Calculated properties

Formula, Symmetry, Functional, Remark, Magnetic moment [μB/formula unit]
Hf2RhCu, Fm-3m, r2SCAN meta-GGA, -, 0.00
Cr2MnSi6, C222, r2SCAN meta-GGA, -, 0.00
NiRu11O48, P1, r²SCAN+rVV10, the magnetic order is undecided, 2.00
Ni3In2O6, C2/m, r²SCAN+U, -, 0.00
La2Te, R-3m, r2SCAN meta-GGA, -, 0.00
DyHS, P6_3/mmc, r²SCAN+rVV10, 4f moments left out, 0.00
CoNiCu2, R-3m, DFT-LDA, another spin order may be lower, 1.68
Sr3Zn4Al2, C2/m, DFT (PBEsol), -, 0.00
TaNb2C3, P63/mmc, r2SCAN meta-GGA, -, 0.00
HoNb3O6, P6322, r2SCAN meta-GGA, 4f moments left out, 0.00
Li2YZr2N4, R-3m, r2SCAN meta-GGA, -, 0.00
KLaSi(CN2)4, P2_12_12, r²SCAN+rVV10, -, 0.00